DFT results

Compound & Symmetry & Case & Theory & Remark & Result \\
\hline
monoclinic MnIn$_{2}$AlS$_{6}$ & C2/c, no. 15 & - & r2SCAN & - & vibrational entropy (50 K) 34 J/(mol K); vibrational entropy (100 K) 97 J/(mol K); vibrational entropy (200 K) 212 J/(mol K); vibrational entropy (298 K) 298 J/(mol K); vibrational entropy (600 K) 462 J/(mol K); vibrational entropy (1000 K) 587 J/(mol K) \\
monoclinic Pd$_{3}$AgSb & P2$_{1}$/m, no. 11 & - & r2SCAN & - & energy above hull 58 meV/atom; cohesive energy 3.83 eV/atom; states at Fermi level 0.34 per eV per atom; unenhanced Sommerfeld coefficient 3.95 mJ/(mol K²); density 10.98 g/cm³; formation energy with spin-orbit coupling -0.285 eV/atom \\
PdAl$_{2}$ with 7/14 substitution of Al atoms by Sb & - & - & r2SCAN & it fails the test of stability & volume change on forming from the elements -3.79 %; heat of formation -0.449 eV/atom; energy above competing phases 0.18 eV/atom \\
monoclinic Ag$_{2}$Ga$_{5}$ & C2/m, no. 12 & - & r2SCAN & - & energy above hull 114 meV/atom; cohesive energy 2.74 eV/atom; states at Fermi level 0.33 per eV per atom; unenhanced Sommerfeld coefficient 5.46 mJ/(mol K²); density 7.56 g/cm³ \\
Co$_{3}$Sn$_{2}$ with 3/8 substitution of Sn atoms by Zn & - & - & r2SCAN & it fails the test of stability & volume change on forming from the elements -6.11 %; heat of formation 0.0748 eV/atom; energy above competing phases 0.0933 eV/atom \\
orthorhombic Ru$_{2}$NiSn$_{3}$ & Cmmm, no. 65 & using the Fe$_{2}$NiSn$_{3}$ cell parameters & PBEsol+DMFT & - & electronic heat capacity coefficient γ 24.408 mJ/(mol K²) \\
RuOF3 & P212121 & - & r2SCAN & - & vibrational entropy (50 K) 7.0 J/(mol K); vibrational entropy (100 K) 25.0 J/(mol K); vibrational entropy (200 K) 65.5 J/(mol K); vibrational entropy (298 K) 100.0 J/(mol K); vibrational entropy (600 K) 175.0 J/(mol K); vibrational entropy (1000 K) 235.5 J/(mol K) \\
orthorhombic MgNi$_{6}$AsP$_{3}$ & Amm2, no. 38 & - & PBEsol+DMFT & - & electronic heat capacity coefficient γ 14.12 mJ/(mol K²) \\